First-principles data

Hg2Al (P21/m, #11); r2SCAN meta-GGA (remark: doubtful: it relaxed to a cell whose proportions differ from the given one's by over 8%); cell volume: 134.3 Å³; number of atoms in the cell: 6
Cu3Fe4CmO12 (Im-3); r2SCAN+U; cell volume: 405.2 Å³; number of atoms in the cell: 40
Ca2NH (R-3m); PET-OMAD-S (machine-learned potential); cell volume (hexagonal axes, Z = 3): 187.1 Å³; volume per atom: 15.59 Å³
Mg2Y6Ga3Si (I4mm, #107); PET-OMAD-S (machine-learned potential); cell volume: 555.0 Å³; number of formula units Z: 2
ordered MgSe0.25Te0.75 (Pm, #6); PBEsol+D3; cell volume: 248.5 Å³; number of atoms in the cell: 8; volume per atom: 31.06 Å³
Co7AuIn4 (P-6m2, #187); PET-OMat-S (machine-learned potential); cell volume (12 atoms): 181.3 Å³; volume per atom: 15.11 Å³
Ti2Mo3 (R-3m); DFT (PBEsol); cell volume (hexagonal axes, Z = 3): 230.1 Å³
Ag2LaYSe4 (P2/m); DFT (PBEsol); cell volume: 190.6 Å³; number of formula units Z: 1
PtAl7 (P2/m, #10); MACE-MPA-0 (machine-learned potential); cell volume: 126.4 Å³; number of atoms in the cell: 8
SnGe3Si2N8 (Pm); DFT (PBEsol); cell volume: 172.1 Å³; number of atoms in the cell: 14
Rb3RhH6 (Fm-3m, #225); HSE06 hybrid DFT; cell volume: 664.3 Å³; number of atoms in the cell: 40
MgTcO3 (R3c); HSE06 hybrid DFT; cell volume (hexagonal axes): 314.7 Å³; number of atoms in the cell: 30
Na2SrSe2 (P-3m1, #164); HSE06 hybrid DFT; cell volume (Z = 1): 138.9 Å³
paraguanajuatite (Bi2Se3); PET-OMat-S+D3(BJ) (machine-learned potential); cell volume (hexagonal axes): 425.3 Å³; number of atoms in the cell: 15
TiCo6Si3Ge3 (P3m1, #156); DFT (PBE); cell volume (Z = 1): 161.4 Å³
In2GeS5 (P1, #1); r2SCAN meta-GGA; cell volume (8 atoms): 226.6 Å³